With r2SCAN, we obtain for KRbTeSe (space group P3m1) a hole mass (harmonic mean over directions) of 1.305 m_e. Calculations on InGaP2(112) [zincblende (110)] with a hexagonal La(0001) overlayer with r2SCAN+rVV10 yield a shortest distance across of 2.87 Å and an interface dipole of -1.08 eV. Calculations on monoclinic KAlGe3O8 (space group Cm, No. 8) with r2SCAN yield a nearest neighbours (Ge–O) of 1.80 Å, a nearest neighbours (Al–O) of 1.87 Å and a nearest neighbours (K–O) of 2.81 Å. With r2SCAN, we obtain for orthorhombic Sr2MgGa3 (space group Fmmm, No. 69) a unscreened plasma energy of free electrons of 2.80 eV, a least unscreened plasma energy over polarisations of 2.47 eV, a lowest plasmon of 11.51 eV, a plasmonic quality −ε1/ε2 at 633 nm of 0.28, a sunlight absorbed by an opaque piece of 41 % and a daylight through a 10 nm film of 32 %.